Calculated properties

| compound | space group | functional | result |
|---|---|---|---|
| Hf2Ge2TeO | No. 99 | r2SCAN | unit cell volume 109.4 Å³; number of atoms in the cell 6 |
| Zr5Ni3 | No. 123 | PET-OMat-S (machine-learned potential) | unit-cell volume (8 atoms) 144.3 Å³ |
| In4GaP3Sb2 | No. 160 | PET-OMat-S (machine-learned potential) | unit cell volume (hexagonal axes) 875.2 Å³; number of formula units Z 3 |
| ZrS2 | No. 12 | HSE06+D3(BJ) | unit cell volume (12 atoms) 259.7 Å³ |
| LiMnVS3 | No. 161 | r2SCAN | unit-cell volume (hexagonal axes, Z = 6) 570.6 Å³ |
| Mg2Be2ZrN4 | R-3m | r2SCAN | cell volume V (hexagonal axes, 27 atoms) 254.1 Å³ |
| β-Ta | No. 136 | MACE-MPA-0 (machine-learned potential) | cell volume V (30 atoms) 559.7 Å³ |
| BaV4O8 | No. 12 | r2SCAN+U | unit cell volume 378.6 Å³; number of atoms in the cell 26 |
| Pb3Bi3InTe8 | No. 166 | r2SCAN+rVV10 | conventional cell volume (hexagonal axes, Z = 3) 1549 Å³ |
| TlRuO3 | No. 162 | r2SCAN | cell volume (10 atoms) 222.3 Å³ |
| BiOCl | No. 62 | LDA | cell volume (Z = 4) 219.9 Å³; volume per atom 18.33 Å³ |
| ZrTiO4 | No. 115 | MACE-MPA-0 (machine-learned potential) | cell volume (6 atoms) 66.37 Å³; volume per atom 11.06 Å³ |
| La3SnC | No. 107 | SG4 | conventional cell volume (10 atoms) 274.5 Å³ |
| Al6N4AsP | Cm | MACE-MPA-0 (machine-learned potential) | unit cell volume 325.2 Å³; number of atoms in the cell 24 |
| La5Pd2As | No. 140 | r2SCAN | cell volume (Z = 4) 899.8 Å³ |
| ScNbO4 | No. 12 | HSE06 | cell volume 326.4 Å³; number of atoms in the cell 24; volume per atom 13.60 Å³ |
| TaNb3S8 | Cmmm | PBEsol | unit-cell volume 474.4 Å³; number of formula units Z 2 |
| V2FeCo | No. 123 | r2SCAN | cell volume V 48.52 Å³; number of formula units Z 1; volume per atom 12.13 Å³ |
| Ba8Sr7Ca8EuMo8O48 | No. 1 | r2SCAN | volume of the conventional unit cell 1143 Å³; number of atoms in the cell 80; volume per atom 14.29 Å³ |
| Mg2HgTe3 | No. 119 | r2SCAN+rVV10 | unit cell volume (12 atoms) 406.0 Å³ |
| Fe5Sc3O12 | No. 230 | r2SCAN+U | unit cell volume (160 atoms) 1752 Å³; volume per atom 10.95 Å³ |
| MgLi3 | No. 221 | PET-OMat-S (machine-learned potential) | cell volume 80.34 Å³; number of formula units Z 1 |
| W2MoS3Se3 | Cm | LDA | unit cell volume (Z = 2) 329.9 Å³ |
| MgZn2Te3 | P3m1 | PBEsol | unit cell volume (Z = 1) 178.1 Å³ |
| NbRu5C4 | No. 123 | r2SCAN | unit cell volume 109.5 Å³; number of formula units Z 1 |
| rock-salt LiBr | No. 225 | vdW-DF2 | conventional cell volume 175.8 Å³; number of formula units Z 4 |
| CuGa2Te4 | No. 111 | r2SCAN+rVV10 | volume of the unit cell 202.0 Å³; number of atoms in the cell 7 |
| LuMgNi4 | F-43m | r2SCAN | unit cell volume 325.0 Å³; number of atoms in the cell 24 |
| SrCaNb2O6 | No. 123 | MACE-MPA-0 (machine-learned potential) | unit cell volume 133.7 Å³; number of formula units Z 1; volume per atom 13.37 Å³ |
| YSbO4 | No. 13 | HSE06 | cell volume (Z = 2) 152.4 Å³ |
| Zn3S2Se | P63mc | BEEF-vdW | volume of the unit cell (12 atoms) 260.2 Å³ |
| RuCoZnGe | F-43m | MACE-MPA-0 (machine-learned potential) | unit-cell volume 207.6 Å³; number of atoms in the cell 16; volume per atom 12.97 Å³ |